DFT results

Formula; Symmetry; System; Method; Remark; Result
NaPbB5O9; P21/c, No. 14; B-site Be, 4e (0.33, 0.11, 0.73); HSE06; -; "transition level above valence band (+1/0) 0.64 eV; transition level below conduction band (+1/0) 5.30 eV; transition level above valence band (0/-1) 0.97 eV; transition level below conduction band (0/-1) 4.98 eV"
ordered Sr0.5Ca0.5Se; P4/nmm, No. 129; Sr-site Li; DD-RSH-CAM; further charges may be stable; "transition level above valence band (+1/-1) 0.46 eV; transition level below conduction band (+1/-1) 3.17 eV"
h-BN; P63/mmc; Be on B's site next to N on B's site; HSE06; -; "transition level above valence band (+1/0) 1.52 eV; transition level below conduction band (+1/0) 4.03 eV; transition level above valence band (0/-1) 3.28 eV; transition level below conduction band (0/-1) 2.27 eV"
ZrCuSiAs-type LaZnAsO; -; La-site Zr; DD-RSH-CAM; -; "transition level above valence band (+1/0) 1.43 eV; transition level below conduction band (+1/0) 0.13 eV"
monoclinic HfO2; -; Hf-site Sn complexed with Hf-site Ta; r2SCAN; some electrons of Sn_Hf–Ta_Hf(-2) may be the host's own; transition level above valence band (-1/-2) 4.28 eV
ordered MgTe0.5Se0.5; Cm, No. 8; Se vacancy, on the 2a site, fractional coordinates 0.93, 0, 0.29; r2SCAN+rVV10 with HSE06 band edges; further charges may be stable; "transition level above valence band (+2/0) 1.41 eV; transition level below conduction band (+2/0) 1.60 eV; transition level above valence band (0/-1) 2.76 eV; transition level below conduction band (0/-1) 0.25 eV"
ordered RbSbSe1.5S0.5; P1, No. 1; Sb-site Sn, on the 1a site, fractional coordinates 0.73, 0.26, 0.47; r2SCAN+rVV10 with HSE06 band edges; -; "transition level above valence band (0/-1) 1.04 eV; transition level below conduction band (0/-1) 1.10 eV"
β-BaCu4S3; -; Cu-site Pm, 8f site at (0, 0.09, 0.52); r2SCAN with HSE06 band edges; "further charges may be stable; The perfect crystal gains by a distortion that a defect or a carrier set off in another calculation, so it is probably unstable at 0 K, and these numbers are for the undistorted form; 4f levels left out"; "transition level above valence band (+2/+1) 0.84 eV; transition level below conduction band (+2/+1) 0.04 eV; transition level above valence band (+1/0) 0.87 eV; transition level below conduction band (+1/0) 0.01 eV"